## triclinic Au2AsPSe8 (space group P1)
HSE06+D3(BJ) results
cell volume V: 323.3 Å³
number of atoms in the cell: 12
volume per atom: 26.94 Å³

## orthorhombic La2PtCu3 (space group Imm2)
GGA-PBEsol results
cell volume V: 243.6 Å³
number of atoms in the cell: 12

## CaAu5Zn (space group I-4m2)
PET-OMat-S (machine-learned potential) results
cell volume V: 272.6 Å³
number of atoms in the cell: 14

## Ba2Sr5Ca5 (space group C2/m)
r²SCAN results
cell volume V: 1255 Å³
number of atoms in the cell: 24

## anti-CdI2-type dititanium monoxide
OFR2 results
cell volume V (3 atoms): 35.96 Å³

## YZnCuSi2 (space group I-4m2)
PET-OMAD-S (machine-learned potential) results
cell volume V (Z = 2): 159.5 Å³

## trigonal CVMo (space group P3m1)
GGA-PBEsol results
cell volume V: 103.5 Å³
number of formula units Z: 3

## rhombohedral LiFe7Co16Sn7P (space group R3m)
r²SCAN results
cell volume V (hexagonal axes, 96 atoms): 1239 Å³

## monoclinic ordered In0.25Al0.75As0.75Sb0.25 (space group Cm)
HSE results
cell volume V: 412.5 Å³
number of atoms in the cell: 16
volume per atom: 25.78 Å³

## tetragonal Cu2Au2Sn (space group P4/mbm)
r²SCAN results
cell volume V: 164.1 Å³
number of formula units Z: 2

## LiFeO2 (space group Cmcm)
PET-OMat-S (machine-learned potential) results
cell volume V: 154.7 Å³
number of atoms in the cell: 16
volume per atom: 9.670 Å³

## orthorhombic LaInTe2 (space group Pmmn)
HSE results
cell volume V (Z = 2): 250.2 Å³
volume per atom: 31.27 Å³